Compound	Space group	Functional	Result
Cs2NpO2(SO4)2	P2_1/c	r2SCAN	sizes of spin moments (with spin-orbit coupling, Np) 0.74 μB; net spin moment (with spin-orbit coupling) 0.93 μB per formula unit
FrNp2F8	C2/m	r2SCAN	sizes of spin moments (with spin-orbit coupling, Np) 2.95 μB; net spin moment (with spin-orbit coupling) 6.74 μB per formula unit
K3USn2Se6	C2/m	r²SCAN+rVV10	sizes of spin moments (with spin-orbit coupling, U) 1.26 μB
SrGaTeO6	P-31c	r2SCAN	sizes of spin moments (with spin-orbit coupling, O) 0.16 μB; net spin moment (with spin-orbit coupling) 1.00 μB per formula unit
K2La2PaS6	C2/m	r²SCAN+rVV10	sizes of spin moments (with spin-orbit coupling, Pa) 0.81 μB; net spin moment (with spin-orbit coupling) 0.93 μB per formula unit
Fe4Ir5Zn	P4/mmm	r2SCAN	sizes of spin moments (with spin-orbit coupling, Fe) 3.35 μB
NiHf2S4	C2/m	r2SCAN	sizes of spin moments (with spin-orbit coupling, Ni) 0.63 μB
TaCoRuGa	F-43m	r2SCAN	sizes of spin moments (with spin-orbit coupling, Co) 1.38 μB; sizes of spin moments (with spin-orbit coupling, Ru) 0.16 μB